HSE06 hybrid DFT run on MgBe2Zn2S5 in R3m finished: length of lattice vector a = 3.694 Å, unit-cell edge length c = 45.94 Å, density ρ = 3.059 g/cm³, average distance from each atom to its closest neighbor = 2.217 Å, shortest Be–neighbor distance in the first coordination shell = 2.082 Å, distance from beryllium to the furthest atom in its first coordination sphere = 2.226 Å
HSE06 hybrid DFT run on orthorhombic RbTlF2 in Amm2, No. 38 finished: length of lattice vector a = 3.947 Å, b = 3.865 Å, unit-cell edge length c = 12.88 Å, density ρ = 5.543 g/cm³, average distance from each atom to its closest neighbor = 2.569 Å
HSE06 hybrid DFT run on trigonal Ba2SrTe3 in P-3m1, No. 164 finished: length of lattice vector a = 4.898 Å, unit-cell edge length c = 12.01 Å, density ρ = 4.961 g/cm³, average distance from each atom to its closest neighbor = 3.446 Å, mean separation ⟨d⟩ between tellurium and its 6 closest neighbors = 3.465 Å
r2SCAN meta-GGA run on cubic K2Te in Fm-3m, No. 225 finished: length of lattice vector a = 8.180 Å [experimental value: a = 8.168 Å (antifluorite)]